MgTl<sub>3</sub>K<sub>3</sub>Br<sub>8</sub> in R-3m, No. 166; r2SCAN+rVV10; energy above hull 41 meV/atom; cohesive energy 3.05 eV/atom; density 4.22 g/cm³; formation energy with spin-orbit coupling -1.445 eV/atom
La<sub>2</sub>OS<sub>2</sub> in Ibam, No. 72; r²SCAN; energy above hull 26 meV/atom; cohesive energy 6.29 eV/atom; density 5.26 g/cm³